First-principles data

NaN3 [R-3m] by MACE-MPA-0 (machine-learned potential) => volume of the unit cell (hexagonal axes) 192.2 Å³, number of atoms in the cell 12
Ta4Au [Fmmm] by EAM (force field) (remark: doubtful: it relaxed to a cell whose proportions differ from the given one's by over 8%) => volume of the unit cell (20 atoms) 363.8 Å³
Na3Nd2ErTe6 [C2/m] by r2SCAN+rVV10 => volume of the unit cell 769.4 Å³, number of atoms in the cell 24
WZrSi2 [Pmc21] by DFT-PBE => volume of the unit cell 127.3 Å³, number of atoms in the cell 8
CaAuMg3 [I4mm] by MACE-MPA-0 (machine-learned potential) => volume of the unit cell 252.0 Å³, number of atoms in the cell 10
AuNaS [Cmcm] by DFT-r2SCAN => volume of the unit cell 277.4 Å³, number of formula units Z 4
ScGaO2 [P-1] by DFT-r2SCAN => volume of the unit cell 330.7 Å³, number of atoms in the cell 24
CsAu9Ga16 [P4/mmm] by r2SCAN+rVV10 => volume of the unit cell (26 atoms) 523.1 Å³, volume per atom 20.12 Å³
In2ZnSnSe4 [I-42m] by MS-PBEl => volume of the unit cell (Z = 2) 442.8 Å³
ZnTe [F-43m] by TM => volume of the unit cell (8 atoms) 223.4 Å³
Ta5Al [Cmmm] by EAM (force field) (remark: doubtful: it relaxed to a cell whose proportions differ from the given one's by over 8%) => volume of the unit cell 217.8 Å³, number of formula units Z 2
CdCN2 [R-3m] by DFT-r2SCAN => volume of the unit cell (hexagonal axes, 12 atoms) 158.5 Å³
CoRh2Te4 [C2/m] by DFT-r2SCAN => volume of the unit cell 308.4 Å³, number of atoms in the cell 14, volume per atom 22.03 Å³
BaNb3VO6 [Pmmm] by DFT-r2SCAN => volume of the unit cell 138.6 Å³, number of atoms in the cell 11
PbAlO(BO3) [Pnma] by vdW-DF3-opt2 => volume of the unit cell (28 atoms) 323.1 Å³
RbGeCl3 [R3m] by DFT-r2SCAN => volume of the unit cell (hexagonal axes, 15 atoms) 479.2 Å³
KCuP [P6_3/mmc] by DFT-PBEsol => volume of the unit cell 132.4 Å³, number of atoms in the cell 6
BaAgSeF [P4/nmm] by r2SCAN+rVV10 => volume of the unit cell 176.2 Å³, number of formula units Z 2
TiSi2C3 [P3m1] by DFT-PBEsol => volume of the unit cell 66.95 Å³, number of formula units Z 1, volume per atom 11.16 Å³
Ba5TaSb3O15 [P3m1] by MACE-MPA-0 (machine-learned potential) => volume of the unit cell (24 atoms) 361.5 Å³
BaSrHfTiO6 [F-43m] by MACE-MPA-0+D3(BJ) (machine-learned potential) => volume of the unit cell 533.9 Å³, number of formula units Z 4, volume per atom 13.35 Å³
CdInGaSe2Te2 [C2] by PET-MAD-S 1.6 (machine-learned potential) => volume of the unit cell (Z = 2) 438.8 Å³, volume per atom 31.34 Å³
L-Mg2NF by r2SCAN+D3 => volume of the unit cell (Z = 4) 172.2 Å³
Ir2Se3 [Pbcn] by DFT-PBEsol => volume of the unit cell (Z = 4) 360.4 Å³, volume per atom 18.02 Å³